According to PW91, TiIn in P4/mmm, #123 has a unit cell volume (2 atoms) of 38.39 Å³ and a volume per atom of 19.19 Å³.

According to LDA, CuAu-type copper gallium selenide has a unit cell volume (Z = 1) of 84.46 Å³.

At the PBEsol level, Sr₄Ga₆O₁₂S in I4̄3m, #217 shows a unit cell volume (46 atoms) of 850.6 Å³.

At the r2SCAN level, MgCdTe₂ in R3m, #160 shows a unit cell volume (hexagonal axes) of 413.6 Å³ and a number of formula units Z of 3.

According to r2SCAN, Sc8Te3S5Se2 in P1 has a unit cell volume of 405.1 Å³ and a number of atoms in the cell of 18.

At the r2SCAN level, SrCaPCl in P3m1, #156 shows a unit cell volume (4 atoms) of 125.1 Å³ and a volume per atom of 31.28 Å³.

According to SevenNet-l3i5+D3(BJ) (machine-learned potential), Li₃AgCl₄ in R3̄m, #166 has a unit cell volume (hexagonal axes) of 414.7 Å³ and a number of atoms in the cell of 24.

According to PBEsol, CaZnTi₂O₆ in P4/mmm, #123 has a unit cell volume of 111.6 Å³ and a number of atoms in the cell of 10.

At the r2SCAN level, TiPdGe in Pnma, #62 shows a unit cell volume (Z = 4) of 185.6 Å³ and a volume per atom of 15.47 Å³.

At the MS-B86bl level, CoCuAs in F-43m shows a unit cell volume of 163.9 Å³ and a number of formula units Z of 4.

At the r2SCAN level, Li₃Pd in Fm3̄m, #225 shows a unit cell volume (16 atoms) of 231.5 Å³.

At the PET-OMat-S (machine-learned potential) level, PbLaAl2O6 in R32 shows a unit cell volume (hexagonal axes, 30 atoms) of 334.6 Å³.